DFT results

Q: What does SevenNet-l3i5 (machine-learned potential) give for D022 ZrAl$_3$?
A: The unit cell volume (Z = 2) is 141.5 Å³.

Q: What does r²SCAN+rVV10 give for Sr2AuBi (space group Fm-3m)?
A: The cell volume (16 atoms) is 494.9 Å³.

Task: estimate the GGA-PBEsol result for KInH$_2$O$_2$ (space group Pm, monoclinic).
Answer: unit cell volume (6 atoms) 75.14 Å³

Q: What does MACE-MPA-0 (machine-learned potential) give for RuNbO4 (space group Cmmm)?
A: The volume of the conventional unit cell is 140.0 Å³ and the number of formula units Z is 2.